Nowotny–Juza lithium zinc arsenide by DFT (PBEsol) -> lowest zone-center optical phonon frequency (negative if imaginary) 183.2 cm-1, mean κ_lat (T = 300 K) 6.481 W/m·K, average κL at room temperature (isotopically pure) 6.631 W/m·K
Cu3Au-type PtCu3 by SevenNet-l3i5 (machine-learned potential) -> lowest zone-center optical phonon frequency (negative if imaginary) 123.7 cm-1